crystal; symmetry; method; remark; result
K1 Nb2 O6 Sc1; #121; vdW-DF-C09; -; unit-cell volume (Z = 2) 240.5 Å³
Co3 Cu1 Ga1 Se5; #21; r²SCAN; -; unit-cell volume (40 atoms) 854.8 Å³
Cr1 Mo1 Pt8 V2; #69; r²SCAN; "not the ground state; doubtful"; "unit-cell volume 705.2 Å³; number of atoms in the cell 48"
Ba1 La1 Te2; #12; HSEsol; -; "unit-cell volume 292.9 Å³; number of formula units Z 2"